DFT results

- orthorhombic Cs2AgTaSe4 [Fddd, no. 70]: r2SCAN+rVV10 mean Bader atomic volume of cesium 39.2 Å3, mean Bader atomic volume of silver 23.0 Å3, mean Bader atomic volume of tantalum 15.6 Å3, mean Bader atomic volume of selenium 39.7 Å3
- trigonal HgCdSe2 [P3m1, no. 156]: r2SCAN + SOC (remark: The undoped crystal's own electrons and holes change the coefficient by 10 μV/K or more up to 10¹⁹ per cm³ at 300 K, up to 10¹⁹ at 600 K and up to 10²⁰ at 900 K, and the second set's often at heavier doping and lower temperature too. Those values, of which some even have their sign reversed, hang on the gap, and on giving electrons and holes the same relaxation time. r2SCAN usually makes a gap too narrow. HSE06 gives these bands a gap of 0.47 eV) intrinsic Seebeck coefficient at 300 K -118 uV/K, intrinsic Seebeck coefficient at 600 K -100 uV/K, intrinsic Seebeck coefficient at 900 K -91 uV/K
- Y5HfRh6 [Immm]: DFT-r2SCAN mean interband ε″ (800–2500 nm) 32
- orthorhombic Ba4RhO2 [Cmcm, no. 63]: r2SCAN+rVV10 number of 5p electrons per barium atom in filled states 5.9, E_F-referenced center of mass of the occupied Ba 5p partial DOS -14.01 eV, number of 4d electrons per rhodium atom in filled states 9.0, E_F-referenced center of mass of the occupied Rh 4d partial DOS -1.98 eV, number of 2p electrons per oxygen atom in filled states 5.3, E_F-referenced center of mass of the occupied O 2p partial DOS -3.81 eV